RbCrP₂O₇ (P2₁/c) was studied in r2SCAN+U, where its mean electron mass equals 4.20 m_e.
Ba₄SnAs₄ (P4₂/nmc) was studied in r2SCAN+rVV10, where its mean electron mass equals 0.73 m_e.
Rb₃NaIr₂O₈ (C2/m) was studied in r2SCAN, where its mean electron mass equals 7.90 m_e.
Within HSE06, Na₂LiSbSe₄ (I4̄) (lattice fixed to that of Na₂LiPSe₄) is found to have a mean electron mass of 0.59 m_e.
CuV₂O₆ (P1̄) was studied in PBEsol (remark: doubtful), where its mean electron mass equals 3.17 m_e.
C₁₅H₁₁NOS₂ (P1̄) was studied in r2SCAN+rVV10, where its mean electron mass equals 5.30 m_e.
Tl₂CuAsO₄ (P2₁/c) was studied in r2SCAN, where its mean electron mass equals 0.77 m_e.
Within HSE06, ZnO is found to have a mean electron mass of 0.24 m_e. Experimentally, it has an electron mass of 0.27 m_e (mean value).
SrCa₂MgO₄ (Cmmm) was studied in WC, where its mean electron mass equals 0.59 m_e.
Within v2-sregTM, LiYS₂ (P3m1) (remark: doubtful) is found to have a mean electron mass of 0.90 m_e.
Within r2SCAN+rVV10, C₁₀H₁₁BrO (P2₁) is found to have a mean electron mass of 3.90 m_e.
C9H14Cl2OTi (P21) was studied in r2SCAN+rVV10, where its mean electron mass equals 30.00 m_e.